PBEsol+DMFT predicts that TiCo2CuAl2 (Amm2) has a γ of 8.442 mJ/(mol K²).
r2SCAN meta-GGA predicts that Cu3TeS3Cl (R3m) has a heat capacity at constant volume (50 K) of 70.4 J/(mol K), a heat capacity at constant volume (100 K) of 125.6 J/(mol K), a heat capacity at constant volume (200 K) of 172.0 J/(mol K), a heat capacity at constant volume (298 K) of 185.6 J/(mol K), a heat capacity at constant volume (600 K) of 196.0 J/(mol K) and a heat capacity at constant volume (1000 K) of 198.4 J/(mol K).
r2SCAN+rVV10 gives amorphous In2O3-MgO (41.3 mol% MgO, balance In2O3) (remark: a learned potential made the glass) a vibrational entropy S_vib at 300 K of 2.54 k_B per atom and a ZPE of 62.0 meV per atom.
PBEsol+DMFT gives Pd3Sn (Fm-3m) (at the lattice parameters of Li3Sn) a γ of 3.784 mJ/(mol K²).
r2SCAN meta-GGA gives LaMnC2 (Cc) a ΔE_hull of 13 meV per atom, a cohesive energy (E_coh) of 5.88 eV per atom, a DOS at the Fermi level of 0.34 per eV per atom, an unrenormalised electronic heat capacity coefficient of 3.20 mJ/(mol K²) and a crystallographic density Dx of 6.24 g/cc.
r2SCAN meta-GGA gives Ca3Lu4O9 (R3) a heat capacity at constant volume (50 K) of 61 J/(mol K), a heat capacity at constant volume (100 K) of 155 J/(mol K), a heat capacity at constant volume (200 K) of 275 J/(mol K), a heat capacity at constant volume (298 K) of 330 J/(mol K), a heat capacity at constant volume (600 K) of 379 J/(mol K) and a heat capacity at constant volume (1000 K) of 392 J/(mol K).
PBEsol+DMFT gives Lu2CuO4 (I4/mmm) (at the lattice parameters of Gd2CuO4) a γ of 4.011 mJ/(mol K²).
r2SCAN+U gives ZnCoFe4O8 (F-43m) a vib. entropy (50 K) of 10 J/(mol K), a vib. entropy (100 K) of 49 J/(mol K), a vib. entropy (200 K) of 154 J/(mol K), a vib. entropy (298 K) of 251 J/(mol K), a vib. entropy (600 K) of 463 J/(mol K) and a vib. entropy (1000 K) of 634 J/(mol K).
r2SCAN+rVV10 predicts that Sr3Bi5 (Fdd2) has a ΔE_hull of 41 meV per atom, a cohesive energy (E_coh) of 3.09 eV per atom, a DOS at the Fermi level of 0.50 per eV per atom, an unrenormalised electronic heat capacity coefficient of 9.44 mJ/(mol K²), a crystallographic density Dx of 7.64 g/cc and an energy of formation including the spin-orbit interaction of -0.761 eV per atom.
PBEsol+DMFT predicts that 1T-TiSe2 (P-3m1) (+1.5% shear strain between [1-100] and [0001]) has a γ of 1.710 mJ/(mol K²).
r2SCAN meta-GGA predicts that omega-phase Ti has a heat capacity at constant volume (50 K) of 4.3 J/(mol K), a heat capacity at constant volume (100 K) of 13.8 J/(mol K), a heat capacity at constant volume (200 K) of 21.2 J/(mol K), a heat capacity at constant volume (298 K) of 23.1 J/(mol K), a heat capacity at constant volume (600 K) of 24.5 J/(mol K) and a heat capacity at constant volume (1000 K) of 24.8 J/(mol K). As measured, Ti (α, P63/mmc) has a heat capacity of 26 J/(mol K) (298 K).
r2SCAN meta-GGA gives La2Pd4Ge3As (P4mm) a ΔE_hull of 41 meV per atom, a cohesive energy (E_coh) of 4.80 eV per atom, a DOS at the Fermi level of 0.44 per eV per atom, an unrenormalised electronic heat capacity coefficient of 10.4 mJ/(mol K²) and a crystallographic density Dx of 8.49 g/cc.
r2SCAN+rVV10 gives Pu3Cl7F (Cm) a ΔE_hull of 165 meV per atom, a cohesive energy (E_coh) of 4.48 eV per atom, a DOS at the Fermi level of 0.71 per eV per atom, an unrenormalised electronic heat capacity coefficient of 18.5 mJ/(mol K²), a crystallographic density Dx of 5.16 g/cc and an energy of formation including the spin-orbit interaction of -2.501 eV per atom.
PBEsol+DMFT predicts that ZrVSn (P4/nmm) has a γ of 4.788 mJ/(mol K²).
r2SCAN meta-GGA gives Na2GeTeO6 (P-31c) a heat capacity at constant volume (50 K) of 21 J/(mol K), a heat capacity at constant volume (100 K) of 69 J/(mol K), a heat capacity at constant volume (200 K) of 142 J/(mol K), a heat capacity at constant volume (298 K) of 184 J/(mol K), a heat capacity at constant volume (600 K) of 229 J/(mol K) and a heat capacity at constant volume (1000 K) of 242 J/(mol K).
r2SCAN meta-GGA gives ScAu8 (I4/mmm) a ΔE_hull of 50 meV per atom, a cohesive energy (E_coh) of 3.76 eV per atom, a DOS at the Fermi level of 0.39 per eV per atom, an unrenormalised electronic heat capacity coefficient of 8.37 mJ/(mol K²), a crystallographic density Dx of 16.81 g/cc and an energy of formation including the spin-orbit interaction of -0.279 eV per atom.
PET-OMAD-S (machine-learned potential) predicts that Ca3STe2 (P-3m1) has a S(298.15 K) of 220.08 J/(mol K).
r2SCAN meta-GGA gives TiPdAl5 (P4/mmm) a ΔE_hull of 60 meV per atom, a cohesive energy (E_coh) of 4.30 eV per atom, a DOS at the Fermi level of 0.43 per eV per atom, an unrenormalised electronic heat capacity coefficient of 7.00 mJ/(mol K²) and a crystallographic density Dx of 4.22 g/cc.
DFT (PBEsol) gives rock-salt GaP (Fm-3m) a linear CTE α_avg (300 K) of 19.07 ppm/°C, an overall Grueneisen parameter (T = 300 K) of 2.359, an isobaric heat capacity at 300 K of 49.96 J/(mol K) and a S(298.15 K) of 70.28 J/(mol K). In experiments on GaP (F-43m), the Grüneisen parameter is 0.76 (high-temperature value, thermal expansion), the heat capacity is 44.11 J/(mol K) (298.15 K) and the standard entropy is 52.33 J/(mol K) (298 K). In experiments on GaP (cubic, F-43m), the linear thermal expansion coefficient is 5.3 10⁻⁶/K.
r2SCAN meta-GGA gives CaCu2Al5 (Immm) a ΔE_hull of 0.0 meV per atom, a cohesive energy (E_coh) of 3.80 eV per atom, a DOS at the Fermi level of 0.25 per eV per atom, an unrenormalised electronic heat capacity coefficient of 4.72 mJ/(mol K²) and a crystallographic density Dx of 3.66 g/cc.
r2SCAN meta-GGA gives Sr3In4Ge4 (Immm) a ΔE_hull of 101 meV per atom, a cohesive energy (E_coh) of 3.18 eV per atom, a DOS at the Fermi level of 0.30 per eV per atom, an unrenormalised electronic heat capacity coefficient of 7.7 mJ/(mol K²) and a crystallographic density Dx of 5.69 g/cc.
r2SCAN meta-GGA gives BaRhPt (Imma) a ΔE_hull of 32 meV per atom, a cohesive energy (E_coh) of 4.95 eV per atom, a DOS at the Fermi level of 0.49 per eV per atom, an unrenormalised electronic heat capacity coefficient of 3.45 mJ/(mol K²), a crystallographic density Dx of 11.68 g/cc and an energy of formation including the spin-orbit interaction of -0.541 eV per atom.
PBEsol+DMFT gives ZrNiGe4 (P4/mmm) a γ of 7.254 mJ/(mol K²).
PBEsol, quasi-harmonic to first order, at constant pressure, with the electrons' part, if any gives Mg2Si (Fm-3m) a PBEsol specific heat at constant pressure at 300 K of 69.0 J/(mol K). Measurements on it find a heat capacity of 67.9 J/(mol K) (298 K).
r2SCAN+rVV10 predicts that Y6IrCl10 (P-1) has a ΔE_hull of 0.0 meV per atom, a cohesive energy (E_coh) of 5.03 eV per atom, a DOS at the Fermi level of 0.09 per eV per atom, an unrenormalised electronic heat capacity coefficient of 3.7 mJ/(mol K²), a crystallographic density Dx of 3.85 g/cc and an energy of formation including the spin-orbit interaction of -2.277 eV per atom.
r2SCAN meta-GGA predicts that Fe6CoPt (P4/mmm) has a ΔE_hull of 15 meV per atom, a cohesive energy (E_coh) of 4.96 eV per atom, a DOS at the Fermi level of 0.39 per eV per atom, an unrenormalised electronic heat capacity coefficient of 7.36 mJ/(mol K²), a crystallographic density Dx of 10.01 g/cc and an energy of formation including the spin-orbit interaction of -0.161 eV per atom.
r2SCAN meta-GGA gives LaIr4B4 (P4_2/n) a ΔE_hull of 10 meV per atom, a cohesive energy (E_coh) of 6.99 eV per atom, a DOS at the Fermi level of 0.25 per eV per atom, an unrenormalised electronic heat capacity coefficient of 5.22 mJ/(mol K²), a crystallographic density Dx of 13.39 g/cc and an energy of formation including the spin-orbit interaction of -0.624 eV per atom.
PBEsol+DMFT gives a (001)-oriented surface of Co2PdNi6 (C2/m) (7.1 Å thick) a γ of 266.40 mJ/(mol K²).
r2SCAN+rVV10 gives BaCa3Ni2 (C2/m) a ΔE_hull of 59 meV per atom, a cohesive energy (E_coh) of 3.12 eV per atom, a DOS at the Fermi level of 0.68 per eV per atom, an unrenormalised electronic heat capacity coefficient of 9.54 mJ/(mol K²) and a crystallographic density Dx of 3.29 g/cc.
r2SCAN+U gives Ba2CoGe2O7 (P-42_1m) a vib. entropy (50 K) of 30 J/(mol K), a vib. entropy (100 K) of 91 J/(mol K), a vib. entropy (200 K) of 202 J/(mol K), a vib. entropy (298 K) of 288 J/(mol K), a vib. entropy (600 K) of 469 J/(mol K) and a vib. entropy (1000 K) of 614 J/(mol K).
r2SCAN+rVV10 gives amorphous B2O3-Al2O3-SiO2 (33.3 mol% SiO2 and 24.2 mol% Al2O3, balance B2O3) (remark: a learned potential made the glass) a vibrational entropy S_vib at 300 K of 1.64 k_B per atom and a ZPE of 113 meV per atom.
r2SCAN+rVV10 gives In3Te4 (C2/m) a ΔE_hull of 63 meV per atom, a cohesive energy (E_coh) of 2.93 eV per atom, a DOS at the Fermi level of 0.23 per eV per atom, an unrenormalised electronic heat capacity coefficient of 3.78 mJ/(mol K²), a crystallographic density Dx of 6.44 g/cc and an energy of formation including the spin-orbit interaction of -0.362 eV per atom.